First-principles data

YIrTe (F-43m) by r²SCAN+rVV10 => net moment 0.00 μB/formula unit
Cu<sub>2</sub>TaO<sub>4</sub> (Pnma) by r²SCAN+rVV10 (remark: the magnetic order is undecided) => net moment 1.00 μB/formula unit
Co<sub>2</sub>Pt (Pnma) by mBEEF => net moment 4.21 μB/formula unit
Cs<sub>2</sub>PbF<sub>6</sub> (P-62m) by HSEsol => net moment 0.00 μB/formula unit
Fe<sub>3</sub>Sn (Pm-3n) by v2-sregTM (remark: another spin order may be lower) => net moment 7.78 μB/formula unit
Mn<sub>2</sub>CoRu<sub>3</sub>Sn<sub>2</sub> (Fmmm) by PBEsol (remark: another spin order may be lower) => net moment 7.18 μB/formula unit
NiCoTa<sub>2</sub>Te<sub>2</sub> (R3m) by r²SCAN+rVV10 (remark: the magnetic order is undecided) => net moment 1.00 μB/formula unit
pyrochlore Mn<sub>2</sub>Sb<sub>2</sub>O<sub>7</sub> by r²SCAN+U => net moment 0.00 μB/formula unit
PrMnSi (P4/nmm) by r2SCAN (remark: 4f moments left out; other calculations of this phase find no net moment) => net moment 1.83 μB/formula unit
Fe<sub>3</sub>CoNi<sub>2</sub> (C2/m) by PBEsol (remark: another spin order may be lower) => net moment 10.14 μB/formula unit
Zn<sub>2</sub>GaO<sub>2</sub>N (P6<sub>3</sub>mc) by r2SCAN => net moment 0.00 μB/formula unit
Cu<sub>2</sub>MgO<sub>4</sub> (R3m) by r2SCAN => net moment 0.00 μB/formula unit
rutile NbO2 (P42/mnm) by r2SCAN => net moment 0.00 μB/formula unit
hexagonal Pd<sub>2</sub>Si by r²SCAN+D4 => net moment 0.00 μB/formula unit
Ti2AlB2 (Cmmm) by r2SCAN => net moment 0.00 μB/formula unit
YNi<sub>4</sub>Zn<sub>8</sub> (I4/mmm) by r2SCAN => net moment 0.00 μB/formula unit
PbRe<sub>2</sub>O<sub>6</sub> (R-3m) by r²SCAN+rVV10 (remark: the magnetic order is undecided) => net moment 0.00 μB/formula unit
Ba<sub>2</sub>Mg<sub>7</sub> (R-3m) by r2SCAN => net moment 0.00 μB/formula unit
CoScO<sub>3</sub> (Pnma) by r2SCAN => net moment 0.00 μB/formula unit
Ca<sub>3</sub>IrO<sub>6</sub> (R-3c) by r2SCAN => net moment 0.00 μB/formula unit
zinc-blende GaP (F-43m) by HSE06 => net moment 0.00 μB/formula unit
cubic YHO (F-43m) by r2SCAN => net moment 0.00 μB/formula unit
LuZrO<sub>3</sub>F (P2<sub>1</sub>) by r2SCAN => net moment 0.00 μB/formula unit
Ti<sub>2</sub>VCo<sub>6</sub>Ge<sub>3</sub> (I4/mmm) by r2SCAN => net moment 7.00 μB/formula unit
ErOs<sub>2</sub>Si<sub>2</sub> (I4/mmm) by r2SCAN (remark: 4f moments left out) => net moment 0.00 μB/formula unit
PdCdSb (F-43m) by r2SCAN => net moment 0.00 μB/formula unit
MgPdPtSb (F-43m) by r²SCAN+rVV10 => net moment 0.00 μB/formula unit
MgSeO3 (C2/c) by r2SCAN => net moment 0.00 μB/formula unit
double perovskite La<sub>2</sub>MgTiO<sub>6</sub> by r2SCAN => net moment 0.00 μB/formula unit
double perovskite Sr<sub>2</sub>LuSbO<sub>6</sub> (P2<sub>1</sub>/c) by r2SCAN => net moment 0.00 μB/formula unit
BaAg<sub>3</sub>Al<sub>2</sub> (Cmcm) by r2SCAN => net moment 0.00 μB/formula unit
HgHf<sub>4</sub>N<sub>3</sub> (P6<sub>3</sub>/mmc) by r2SCAN => net moment 0.00 μB/formula unit